orthorhombic TiTaWAl (Pmmm, no. 47) was studied in r2SCAN+SOC, where its cell volume V (4 atoms) equals 65.09 Å³.
hexagonal Nb2BP (P6_3/mmc, no. 194) was studied in PBEsol, where its cell volume V (8 atoms) equals 110.7 Å³ and its volume per atom equals 13.83 Å³.
orthorhombic NiTh3N2 (Cmcm, no. 63) was studied in r²SCAN, where its cell volume V (Z = 4) equals 443.8 Å³ and its volume per atom equals 18.49 Å³.
tetragonal ThPt2Si2 (P4/nmm, no. 129) was studied in r²SCAN, where its cell volume V equals 179.3 Å³, its number of formula units Z equals 2 and its volume per atom equals 17.93 Å³.
Within r2SCAN+D4, Hg2SbF6 (C2/m) is found to have a cell volume V of 637.6 Å³, a number of atoms in the cell of 36 and a volume per atom of 17.71 Å³.
Within r²SCAN, NiAl2Ru2 (P4/m) is found to have a cell volume V of 127.7 Å³ and a number of formula units Z of 2.
Within r2SCANh, monoclinic Sr3Mg2As4 (C2/m, no. 12) is found to have a cell volume V of 477.8 Å³ and a number of atoms in the cell of 18.
Within LDA, Janus SnSSe is found to have a cell volume V of 68.99 Å³ and a number of formula units Z of 1.
tetragonal BaPtZnAl2 (I4mm, no. 107) was studied in HSEsol+SOC, where its cell volume V equals 213.7 Å³, its number of atoms in the cell equals 10 and its volume per atom equals 21.37 Å³.
Within r²SCAN, hexagonal CoOs3 (P6_3/mmc, no. 194) is found to have a cell volume V (8 atoms) of 104.5 Å³.
Within r2SCAN+rVV10, tetragonal CsV2HS2 (P4/mmm, no. 123) is found to have a cell volume V of 113.3 Å³, a number of atoms in the cell of 6 and a volume per atom of 18.88 Å³.
Within MACE-MPA-0 (machine-learned potential), hexagonal Ti4CuAl5 (P-6m2, no. 187) is found to have a cell volume V of 159.2 Å³ and a number of atoms in the cell of 10.